Computed values

When W2Nb (Cmmm) is calculated with HSE, the ΔHf is -0.1 eV atom⁻¹.
When Sr₃ZnGa₂ (Cmmm, no. 65) is calculated with r²SCAN, the ΔHf is -0.3 eV atom⁻¹.
We ran GGA-PBEsol on AgAuIn₄ (Amm2, no. 38) and found that its ΔHf is -0.1 eV atom⁻¹.
When Fr₂SnBrCl₅ (I4mm, no. 107) is calculated with r2SCAN+rVV10, the ΔHf is -1.8 eV atom⁻¹.